Calculated properties

Calculations on Cs3Ag2PbCl9 (P-3m1) with r²SCAN+rVV10 yield a mean net atomic charge of Cs from Bader analysis of 0.88 e, a mean net atomic charge of Ag from Bader analysis of 0.79 e, a mean net atomic charge of Pb from Bader analysis of 1.43 e and a mean net atomic charge of Cl from Bader analysis of -0.63 e. With r²SCAN+rVV10, we obtain for amorphous hafnium zirconium oxide (Hf0.67Zr0.33O2) (remark: a learned potential made the glass) a density of 8.119 g/cc, a Young's modulus E of 146.669 GPa, an average cation CN of 6.420, a mean bond length of 2.112 Å and an energy of formation ΔE_f of -3.702 eV/atom. With SevenNet-l3i5 (machine-learned potential), we obtain for RhAgCu5Al (Pmm2) (remark: without LO-TO splitting) a highest optical phonon frequency at Γ of 297 cm^-1. With r2SCAN, we obtain for Ca2MgAsP (Cmc2_1) a r2SCAN E_g w/o SOC of 1.70 eV.